La₅Pt₄AuAl₁₅ (I4mm) | r2SCAN | volume 20.5 A^3/atom
Rb2HfBr4Cl2 (C2/m) | r2SCAN+rVV10 | ρ 4.36 g cm⁻³
C7H7NS5 (P21/c) | r2SCAN+rVV10 | V_zz(N) -7.86 ×10²¹ V/m² | asymmetry parameter η of the N EFG tensor 0.05 | absolute value of the nuclear quadrupole coupling constant of nitrogen 3.88 MHz | highest nuclear quadrupole resonance frequency of nitrogen 2.96 MHz
Si₂TeSe₃ (Cm), n-type conduction | HSE06 + SOC | thermopower at 300 K for a doping level of 1e+18 cm⁻³ -435 uV/K | thermopower at 300 K for a doping level of 1e+19 cm⁻³ -242 uV/K | thermopower at 300 K for a doping level of 1e+20 cm⁻³ -87 uV/K | thermopower at 300 K for a doping level of 1e+21 cm⁻³ -33 uV/K
Ni2FeSbO6 (R3), at 600 K | r2SCAN+U | phonon frequency at 50% of cumulative κ_lat (grain size 100 nm) 98 1/cm | phonon frequency at 90% of cumulative κ_lat (grain size 100 nm) 223 1/cm
TiRhZnIn (F-43m) | r2SCAN | Ti 3d contribution to N(E_F) in states per eV per Ti atom 0.73 | Rh 4d contribution to N(E_F) in states per eV per Rh atom 0.26 | Zn 3d contribution to N(E_F) in states per eV per Zn atom 0.013 | In 5s contribution to N(E_F) in states per eV per In atom 0.005 | In 5p contribution to N(E_F) in states per eV per In atom 0.16
β-V2O5 (P21/m), at 300 K | r2SCAN+rVV10 | frequency at which the normalised accumulated lattice thermal conductivity reaches 50% 78 1/cm | frequency at which the normalised accumulated lattice thermal conductivity reaches 90% 348 1/cm
KAuC₂ (P4₂/mmc), -1.2% biaxial strain in the (001) plane | r2SCAN | strain energy 5.301 meV/atom | mean in-plane stress σ_∥ (positive = tensile) -2.941 GPa
TbCoGa₅ (P4/mmm) | r2SCAN | first-neighbor distance r(Co–Ga) 2.45 Å | first-neighbor distance r(Tb–Ga) 2.96 Å
HfTaNb (I4mm) | r2SCAN | electronic density of states N(E_F) with SO coupling 1.27 per eV per atom | E_coh with spin-orbit coupling 6.56 eV/atom
HfCrFeAl (F-43m) | r2SCAN | energy above the convex hull 84 meV/atom | E_coh per atom 4.74 eV/atom | ρ 8.84 g cm⁻³ | DFT+SOC formation energy -0.220 eV/atom
Mg₈AgAu₂ (C2/m) | r2SCAN | mean Bader basin volume V_Bader of Mg 9.4 Å³ | mean Bader basin volume V_Bader of Ag 51.1 Å³ | mean Bader basin volume V_Bader of Au 51.7 Å³